1. Hf2TiC3 (space group P-3m1): DFT-LDA volume of the unit cell 67.55 Å³, number of formula units Z 1, volume per atom 11.26 Å³
2. MgCdPbSiPAs3 (space group P1): r2SCAN meta-GGA volume of the unit cell 206.5 Å³, number of formula units Z 1